Simulation summary

Within r2SCAN+rVV10, Bi2SiO5(100) (Cmc21) on top of CuBSe2(101) (I-42d) is found to have a work per unit area to separate the interface into two free surfaces of 1.26 J/m^2, a d_min (film–substrate) of 1.37 Å and an interface dipole potential step ΔV of -0.243 eV.
Within r2SCAN+rVV10, C8H20N14Ni (P-1) is found to have an energy above the convex hull of 190 meV per atom, an E_coh per atom of 4.26 eV per atom and a ρ_calc of 1.80 g/cm3.
Within PBEsol, a neutral Mn-on-Zr antisite (Mn_Zr) in MnV2ZrO6 (R3) (40-atom cell, from the pure elements) is found to have a formation energy E_f of 4.13 eV.
Within r2SCAN, Sr2TaN3 (Cmc21) is found to have an n-type DOS effective mass of 0.55 m_e, a conduction band effective density of states Nc at 300 K of 1e+19 cm⁻³, an energy difference between the first and second conduction bands of 0.27 eV, a hole eff. mass of 4.2 m_e, a hole density-of-states effective mass of 4.5 m_e and a NV (300 K) of 2.4e+20 cm⁻³.
Within HSE06, a neutral O vacancy (V_O) (site 5 of 5) in Mg2AsPO7 (Cm) (55-atom cell) is found to have an average outward relaxation of the first-neighbor shell around the defect of -0.187 Å and a largest atomic shift in the host crystal of 0.624 Å.
Within r2SCAN, EuNi2Cu3 (P6/mmm) is found to have a Ni–Cu nearest-neighbor distance of 2.46 Å and a Eu–Ni nearest-neighbor distance of 2.88 Å.
TlOsF6 (R-3m) was studied in r2SCAN, where its AFM–PM transition temperature TN equals 2.9 K, its mean-field critical temperature equals 7.1 K and its θCW equals -14 K.
Within r2SCAN with HSE06 band edges, a Zn vacancy (V_Zn) in MgZn4Se5 (P3m1) (site 1b at 1/3 2/3 0.7) is found to have a zero-phonon line energy E_ZPL for capture of an electron by the defect with charge -1 of 1.34 eV, a reorganisation energy λ for electron capture by a centre of charge -1 of 0.37 eV, a mean phonon energy Eph for capture of an electron by the -1 charge state of 22 meV, a lower limit on the Huang–Rhys factor for electron capture by a center of charge -1 of 16.4, a classical CC-diagram barrier to nonradiative electron trapping by a defect of charge -1 of 0.64 eV and a vertical emission energy for radiative electron capture by the -1 state of 0.97 eV.
Within r2SCAN with HSE06 band edges, C replacing O (C_O) in beta-Mg2P2O7 (site 2c at 0 0 0.5) is found to have a ZPL (h⁺ capture at q = -2) of 4.47 eV, a relaxation energy for hole capture in charge state -2 of 1.41 eV, a mean phonon energy Eph for capture of a hole by the -2 charge state of 81 meV, a lower bound to the Huang-Rhys S factor for hole capture at a centre in charge state -2 of 17.4, a classical barrier for nonradiative hole capture in charge state -2 of 1.65 eV and a peak emission energy Eem for hole capture at charge -2 (if radiative) of 3.06 eV.
TiW(110) (Fd-3m) [bcc (110)] on top of AlGaAs2(112) (P-4m2) [zincblende (110)] was studied in r2SCAN+rVV10 (remark: this method failed a lab check: work of separation), where its work per unit area to separate the interface into two free surfaces equals 2.66 J/m^2.
Within r2SCAN+rVV10, defect chalcopyrite CdAl2Te4 (I-4) is found to have a formation energy per atom of -0.55 eV per atom.
interstitial F at the NiGe(212)/Ge(001) interface (1.55×10¹⁴ per cm²) was studied in r2SCAN (remark: another sort of site lies lower; the Fermi level reaches a band edge; an idealized interface; this method failed its lab check), where its electron Schottky barrier height equals 0.38 eV and its Schottky barrier height to p-type material, φBp equals -0.02 eV.
Within r2SCAN, Ga8Al (I4/mmm) is found to have a N(EF) of 0.36 per eV per atom.
FrPt(SO4)2 (P-1) was studied in HSE06, where its computed minimum direct energy gap equals 1.83 eV.
CsRhPbH6 (P3m1) was studied in r2SCAN, where its Rh–H nearest-neighbor distance equals 1.63 Å, its Pb–H nearest-neighbor distance equals 2.33 Å and its Cs–H nearest-neighbor distance equals 3.02 Å.
Within SevenNet-l3i5 (machine-learned potential), Zn2Sn2AsBi3 (C2) is found to have a Hill shear modulus of 9.05 GPa, a VRH-averaged elastic modulus E of 25.14 GPa, a highest Γ-point phonon frequency of the simulation cell of 202.7 cm⁻¹, a ν_VRH of 0.389, a polycrystalline longitudinal sound velocity of 2.738 km s⁻¹ and a S-wave velocity of the polycrystalline material of 1.166 km s⁻¹.
CdSnP2 chalcopyrite was studied in r2SCAN+rVV10, where its one-dimensional rms displacement of Cd atoms at 0 K equals 0.045 Å, its one-dimensional rms displacement of Sn atoms at 0 K equals 0.039 Å and its one-dimensional rms displacement of P atoms at 0 K equals 0.050 Å.
MgGa2S4 (I-4) was studied in r2SCAN+SOC, where its spin-orbit split-off energy equals 0.078 eV, its SOC-induced valence-band spin splitting equals 7 meV, its spin-splitting parameter α of the valence band equals 0.14 eV Å and its magnitude of the conduction-band spin splitting equals 0.00 meV.
Within r2SCAN, the RbPbIO6 (0001) surface (P6322) (outermost layer half a layer of Rb, subsurface 3 O) is found to have an outward relaxation of surface Rb atoms relative to the slab center of -0.33 Å.
Within r2SCAN+U shifted to the HSE06 gap, Rb2WF6 (P-3m1) is found to have a computed optical absorption onset relative to Eg of 4.03 eV, an optical absorption edge at 10 μm⁻¹ (direct transitions only) of 6.32 eV, an α at 589 nm (direct transitions only) of 0.15 per μm and an ideal solar conversion efficiency of a 0.5 micron thick PV cell without phonon-assisted absorption of 1.1 %.
Within PBEsol, TaRh2Al (P4/mmm) is found to have a formation energy per atom of -0.81 eV per atom.
A neutral Ag-on-Mo antisite (Ag_Mo) in a sheet of Ag2MoBr6 (36-atom cell) was studied in r2SCAN, where its workfunction equals 6.45 eV.
Within r2SCAN, Rb3BaSrTaO6 (C2) is found to have a ρ_calc of 5.76 g/cm3, an energy relative to competing phases of 28 meV per atom and an E_coh per atom of 5.13 eV per atom.
K3ReTeO8 (R3m) was studied in r2SCAN shifted to the HSE06 gap, where its long-wavelength index of refraction equals 1.74, its optical permittivity ε_opt equals 3.03, its index of refraction at 589 nm equals 1.77, its double refraction at long wavelengths equals 0.010, its optical birefringence at 589 nm equals 0.010 and its Vd equals 34.
Within r2SCAN, Cu4AuSi (Imma) is found to have a product of resistivity and electron mean free path along the least favourable axis of 12.6 ×10⁻¹⁶ Ω m².
B3 BeTe was studied in HSE06+D3, where its computed minimum direct energy gap equals 4.42 eV, its ρ_calc equals 5.33 g/cm3 and its energy relative to competing phases equals -451 meV per atom. In the lab, it shows a smallest direct gap of 4.1 eV (zinc blende, 300 K, optical reflection) and a density of 5.09 g/cm³.
Within r2SCAN, Ta7Mo (R-3m) is found to have a volume-normalized absorption cross section of a small nanosphere in water (400–700 nm) of 16 μm²/μm³ and a volume-normalized absorption cross section of a small nanosphere in water (700–1350 nm) of 4.6 μm²/μm³.
Within r2SCAN, Fe2Rh3Cu (P-3m1) is found to have a Fe 3d PDOS at EF (states/eV/Fe atom) of 0.37, a Rh 4d PDOS at EF (states/eV/Rh atom) of 0.61 and a Cu 3d PDOS at EF (states/eV/Cu atom) of 0.52.
Cs2KInCl6 (Fm-3m) was studied in r2SCAN+rVV10, where its splitting of the top two valence bands equals 0.00 eV.
Within PET-MAD-S 1.6 (machine-learned potential), Sr6STeSe4 (C2/m) is found to have a lowest zone-center optical phonon frequency (negative if imaginary) of 80.25 cm⁻¹.
LaYMn2Si2C (Cm) was studied in r2SCAN, where its mean La Bader volume equals 20.8 Å^3, its mean Y Bader volume equals 15.5 Å^3, its mean Mn Bader volume equals 13.4 Å^3, its mean Si Bader volume equals 22.8 Å^3 and its mean C Bader volume equals 15.2 Å^3.
Cs3Na2TiP3 (Cmce) was studied in r2SCAN+rVV10, where its Vzz at the Ti nucleus equals 3.94 ×10²¹ V/m², its Ti quadrupolar asymmetry parameter ηQ equals 0.22, its absolute value of the nuclear quadrupole coupling constant of titanium equals 23.5 MHz and its highest NQR transition frequency for Ti equals 5.01 MHz.